DFT results

formula; symmetry; system; theory; mean electron effective mass [m_e]; experiment
SrZnAsH; P3m1; -; r2SCAN; 0.22; -
PuMgF6; #225; -; r2SCAN; 35.00; -
potassium gallium hydride; #137; -; r2SCAN; 0.50; -
GaYTe3; #40; -; r2SCAN+rVV10; 0.30; -
garnet-type Fe2Mn3Ge3O12; -; -; r2SCAN+U; 3.00; -
MnBaS2; #62; -; r2SCAN+rVV10; 0.72; -
O3-RhNaO2; #166; -; r2SCAN; 0.97; -
La2MgZnTe5; Cmc21; -; r2SCAN+rVV10; 0.98; -
Rb2SCl4Br2; #139; -; HSE06; 0.55; -
hexachlorobenzene (C6Cl6); -; +1% (100) biaxial strain; r2SCAN+D3(BJ)-ATM; 0.80; -
titanium dioxide(B); -; +4.5% shear, axes [001] and [010]; LDA; 1.92; unstrained TiO2 (anatase, I41/amd): electron mass 1 m_e (smallest effective mass, slightly oxygen-deficient)
C12H10Br3N3O2; #2; -; r2SCAN+rVV10; 4.20; -